HfZrTi2As2 (Cmmm) by vdW-DF-cx (remark: doubtful: it includes the strain energy of another functional's geometry) → energy difference ΔE with respect to the I4mm ordered configuration 0.139 meV per atom